Computed values

Li2BaSrP2 in P-3m1 was studied in HSE06, where its calculated energy band gap equals 1.71 eV.

hexagonal In2ZnS4 in #186 was studied in r²SCAN+rVV10 and r²SCAN (remark: signs depend on the cell's orientation), where its piezoelectric polarisation per unit strain, e15 equals -0.08 C m⁻², its piezoelectric polarisation per unit strain, e31 equals -0.33 C m⁻² and its piezoelectric polarisation per unit strain, e33 equals -1.09 C m⁻².